Simulation summary

Formula & Space group & Method & Remark & Result \\
\hline
R-3m Bi(0001) on P63/mmc MoSe2(0001) & - & r2SCAN+rVV10 & this method failed a lab check: work of separation & work of separation 0.30 J/m² \\
PdIrSe$_{6}$ (palladium iridium selenide) & P$\bar{1}$ & r2SCAN+rVV10 & - & bulk modulus 43 GPa \\
HfZr5N4 & C2/m & r2SCAN meta-GGA & - & shear modulus 95 GPa; Young's modulus 245 GPa \\
La$_{3}$Ga$_{2}$AlO$_{9}$ (lanthanum gallium aluminum oxide) & P$\bar{3}$m1 & r2SCAN meta-GGA & has imaginary modes & most imaginary phonon frequency -179 cm-1; highest phonon frequency 798 cm-1; highest longitudinal phonon frequency at gamma 792 cm-1 \\
InGa$_{5}$P$_{2}$Bi$_{4}$ & P3m1 & MACE-MPA-0 (machine-learned potential) & - & bulk modulus 45 GPa \\
NaSnAsSe3 & P21/m & r2SCAN+rVV10 & - & electrons per atom (filled shells, Sn 5s) 1.8; band centre from the valence band top (filled shells, Sn 5s) -5.90 eV; electrons per atom (filled shells, Sn 5p) 1.8; electrons per atom (filled shells, As 4s) 1.9; band centre from the valence band top (filled shells, As 4s) -10.60 eV; electrons per atom (filled shells, As 4p) 2.7 \\
pyrite-type PdAs$_{2}$(110)/rhombohedral PdCoO$_{2}$(01$\bar{1}$2) junction & - & r2SCAN+rVV10 & - & work of separation 1.43 J/m²; shortest distance across 2.20 Å; contact potential -0.274 eV \\
P63/mmc Ti2AlN(10-10) on P42/mnm GeO2(100) & - & r2SCAN+rVV10 & this method failed a lab check: work of separation & work of separation 2.69 J/m² \\
Sn2O(CN2) & Pccn & r2SCAN shifted to the HSE06 gap & - & refractive index at 589 nm (along a) 2.48; refractive index at 589 nm (along b) 2.87; refractive index at 589 nm (along c) 2.48 \\
Ni6IrPt & P4/mmm & r2SCAN meta-GGA & - & magnetisation 0.77 T; spin polarisation at Fermi level -68 % \\
Ti-Al-Ta-Fe compound TiAl$_{5}$TaFe$_{2}$ & Cm & optPBE-vdW & - & density of states within about 0.2 eV of the Fermi level 0.706 states/eV per atom; spin polarisation near the Fermi level 10.49 %; largest spin moment on one atom 1.254 μB \\
Fe-Pd-Pt compound FePd$_{2}$Pt$_{2}$ & I4/mmm & r2SCAN meta-GGA & - & formation energy -0.2 eV/atom \\
RbSe3S & P-1 & r2SCAN+rVV10 shifted to the HSE06 gap & - & computed onset above band gap 0.38 eV; direct absorption at 589 nm 13 per μm; efficiency of an ideal solar cell 0.5 μm thick by direct absorption 10.5 % \\
Nd$_{2}$MoTe$_{4}$O$_{14}$ & P$\bar{1}$ & HSE06 hybrid DFT & 4f levels left out & computed least direct gap 4.69 eV; computed band gap with spin-orbit coupling 4.40 eV; computed least direct gap with spin-orbit coupling 4.67 eV \\
InGaN2 & Pmc21 & derived from a search for surface states (r2SCAN) & may differ on a face or cut of like energy & share of the crystal's semilocal gap that the face keeps 97 % \\
P-6m2 WC(10-10) on Fm-3m LaP(100) & - & r2SCAN+rVV10 & this method failed a lab check: work of separation & work of separation 2.04 J/m² \\
beta-V$_{4}$As$_{3}$ & - & r2SCAN meta-GGA & - & nearest neighbours (V–As) 2.49 Å \\
HfSnMgN (hafnium tin magnesium nitride) & Cmcm & rVV10 & - & computed band gap 0.0 eV \\
Pd$_{3}$B (palladium boride) & P6$_{3}$22 & r2SCAN meta-GGA & - & width of hyperbolic range 0.00 eV; mean interband ε2 from 800 to 2500 nm 32 \\
Ba$_{2}$BiMnTe$_{5}$ (barium bismuth manganese telluride) & Cmc2$_{1}$ & r2SCAN+rVV10 & - & site moments (Mn) 4.10 μB \\
SiGe & Iba2 & TPSS & doubtful: it includes the strain energy of another functional's geometry & energy of mixing from Si and Ge in the Ia-3 structure 34.67 meV/atom \\
Ba$_{2}$ZnInN (barium zinc indium nitride) & P2$_{1}$/m & r2SCAN+rVV10 & - & unscreened plasma energy of free electrons 2.62 eV; least unscreened plasma energy over polarisations 1.23 eV; lowest plasmon 8.52 eV; sunlight absorbed by an opaque piece 58 %; daylight through a 10 nm film 43 %; width of hyperbolic range 0.00 eV \\
Hf$_{4}$ZnC$_{2}$As & P$\bar{6}$m2 & r2SCAN meta-GGA & - & interband ε2 (0.5 eV) 25; interband ε2 (0.75 eV) 30; interband ε2 (1 eV) 41; interband ε2 (1.25 eV) 21; interband ε2 (1.5 eV) 8.8; interband ε2 (2 eV) 8.9 \\
CoGaGe (cobalt gallium germanide) & F$\bar{4}$3m & r2SCAN meta-GGA & - & elastic constant (C11) 191 GPa; elastic constant (C12) 117 GPa; elastic constant (C44) 50.7 GPa \\